DFT results

Compound, Theory, Remark, Electron barrier [eV], Hole barrier [eV]
HoRh (111) (Pm-3m) on top of Ge2As2Te5 (0001) (P-3m1), r2SCAN+rVV10 with HSE06 band edges, this method failed a lab check: a barrier's change between two metals on one substrate; 4f levels left out, 0.337, 0.115